First-principles data

Within r²SCAN with HSE06 band edges, a substitutional Cl impurity at the O site in LaAlO3 (space group Cmcm) (crystallographic site 8f, atomic coordinates (0, 0.31, 0.09)) (remark: further charges may be stable) is found to have a number of unpaired electrons (q = +1) of 0.00 and a number of unpaired electrons (q = 0) of 1.
A Mg vacancy in ilmenite-type MgSnO3 was studied in r²SCAN with HSE06 band edges, where its number of unpaired electrons (q = -1) equals 1 and its number of unpaired electrons (q = -2) equals 0.00.
Within r²SCAN+rVV10 with HSE06 band edges, Te on Cl's site in GaTeCl (space group Pnnm) is found to have a number of unpaired electrons (q = +2) of 1, a number of unpaired electrons (q = +1) of 0.00, a number of unpaired electrons (q = 0) of 1 and a number of unpaired electrons (q = -1) of 0.00.
Within r²SCAN with HSE06 band edges, a Zn self-interstitial in 15R-ZnS is found to have a number of unpaired electrons (q = +2) of 0.00, a number of unpaired electrons (q = +1) of 1 and a number of unpaired electrons (q = 0) of 0.00.
A Bi-on-Se antisite in LaBi3Se6 (space group P21/m) (crystallographic site 2e, x/a = 0.57, y/b = 0.25, z/c = 0.4) was studied in r²SCAN+rVV10 with HSE06 band edges (remark: further charges may be stable), where its number of unpaired electrons (q = +1) equals 0.00, its number of unpaired electrons (q = 0) equals 1 and its number of unpaired electrons (q = -1) equals 0.00.
Within r²SCAN with HSE06 band edges, O on F's site in AgBi4F13 (space group I-4) (site 2c at 0 0.5 0.25) (remark: further charges may be stable) is found to have a number of unpaired electrons (q = 0) of 1 and a number of unpaired electrons (q = -1) of 0.00.
Within r²SCAN with HSE06 band edges, W on Ta's site in AlTaO4 (space group C2/m) is found to have a number of unpaired electrons (q = +1) of 0.00 and a number of unpaired electrons (q = 0) of 1.
Within r²SCAN with HSE06 band edges, an O vacancy in BiScO4 (space group Cmmm) (Wyckoff position 4g (0.31, 0, 0)) (remark: further charges may be stable) is found to have a number of unpaired electrons (q = +2) of 0.00, a number of unpaired electrons (q = +1) of 1 and a number of unpaired electrons (q = 0) of 0.00.
Within r²SCAN+rVV10 with HSE06 band edges, Re on Mo's site in MoSeS (space group P-3m1) is found to have a number of unpaired electrons (q = +1) of 0.00, a number of unpaired electrons (q = 0) of 1 and a number of unpaired electrons (q = -1) of 0.00.
H in an interstitial position in BiSnSbO6 (space group P-31c) was studied in r²SCAN with HSE06 band edges, where its number of unpaired electrons (q = +1) equals 0.00, its number of unpaired electrons (q = 0) equals 1 and its number of unpaired electrons (q = -1) equals 0.00.
Within r²SCAN+rVV10 with HSE06 band edges, interstitial Mn in α-GeTe (space group R3m) (remark: further charges may be stable) is found to have a number of unpaired electrons (q = +2) of 5 and a number of unpaired electrons (q = +1) of 4.
Within r²SCAN with HSE06 band edges, a substitutional Li impurity at the Sr site in Sr6CaHf(BO3)6 (space group R-3) (remark: further charges may be stable) is found to have a number of unpaired electrons (q = 0) of 1 and a number of unpaired electrons (q = -1) of 0.00.